Calculated properties

Ca$_2$In$_{13}$Sb [P4/mmm, no. 123] by r2SCAN+rVV10 => volume of the unit cell (Z = 1) 413.4 Å³
SbTeBr [Pnma, no. 62] by r2SCAN+rVV10 => volume of the unit cell (Z = 4) 393.1 Å³